First-principles data

vdW-DF2 run on BaSn₂N₂ (#166) (remark: doubtful: it relaxed to a cell whose proportions differ from the given one's by over 8%) finished: cell volume (hexagonal axes) = 353.4 Å³, number of atoms in the cell = 15
PBE0 run on Ba₂LaRuO₆ (#148) (remark: not the ground state) finished: volume of the unit cell (hexagonal axes) = 465.7 Å³, number of formula units Z = 3
DFT-r2SCAN run on hexagonal YAlO3 (P63/mmc) finished: volume of the conventional unit cell (10 atoms) = 117.5 Å³
DFT-PBEsol run on SiO₂ (#1) finished: unit cell volume = 208.6 Å³, number of atoms in the cell = 12, volume per atom = 17.38 Å³
DFT-r2SCAN run on L12 LuPd₃ finished: volume of the unit cell = 66.40 Å³, number of formula units Z = 1, volume per atom = 16.60 Å³
revPBE+D3(BJ) run on InGaAsSb (#25) finished: volume of the conventional unit cell (4 atoms) = 113.6 Å³
r2SCANh run on MgHg3Te4 (P-43m) finished: volume of the unit cell = 277.8 Å³, number of formula units Z = 1
SevenNet-0 (machine-learned potential) run on HfGeO₄ (#88) finished: unit-cell volume = 252.8 Å³, number of atoms in the cell = 24
PET-OMat-S (machine-learned potential) run on HfRuN2 (P-6m2) finished: conventional cell volume = 44.73 Å³, number of atoms in the cell = 4
DFT-PBEsol run on Ba₄SbTe₂Cl (#139) finished: volume of the conventional unit cell = 646.0 Å³, number of formula units Z = 2
r2SCAN+rVV10 run on Sn₂CdS₃ (#139) finished: cell volume V = 278.3 Å³, number of atoms in the cell = 12
DFT-r2SCAN run on Ca₂Ga₂O₅ (#69) finished: unit cell volume = 877.3 Å³, number of atoms in the cell = 72, volume per atom = 12.18 Å³
vdW-DF-cx run on Ba₄InO (#63) finished: volume of the conventional unit cell (Z = 4) = 849.8 Å³, volume per atom = 35.41 Å³
PET-OMAD-S (machine-learned potential) run on TlAlSb₂ (#115) finished: volume of the unit cell (Z = 1) = 130.4 Å³
DFT-r2SCAN run on W₂N₃ (#8) finished: unit cell volume (20 atoms) = 217.4 Å³
DFT-r2SCAN run on In₃Ga₂P₂Sb₃ (#5) finished: cell volume = 571.4 Å³, number of formula units Z = 2, volume per atom = 28.57 Å³
DFT-r2SCAN run on Zr₃Ru₄Zn (#123) finished: unit-cell volume (8 atoms) = 130.6 Å³
DFT-r2SCAN run on Sn2SbI (P-6m2) finished: volume of the conventional unit cell (4 atoms) = 137.0 Å³
DFT-r2SCAN run on Pd4Cu3Bi (P4/mmm) finished: unit cell volume = 118.7 Å³, number of formula units Z = 1
r2SCAN+U run on Zn5CoMo12Si3O48 (I-4) finished: cell volume = 7021 Å³, number of formula units Z = 2
rev-vdW-DF2 run on Ge₂VSbTe₅ (#156) finished: unit-cell volume = 249.8 Å³, number of atoms in the cell = 9, volume per atom = 27.76 Å³
r2SCAN+rVV10 run on NiFe(CN₂)₂ (#187) finished: conventional cell volume (Z = 2) = 158.6 Å³
DFT-PBE run on TiMn₄Co₅ (#123) finished: unit cell volume (Z = 1) = 119.9 Å³
DFT-r2SCAN run on PtCuBe2 (P21) finished: volume of the conventional unit cell = 87.28 Å³, number of formula units Z = 2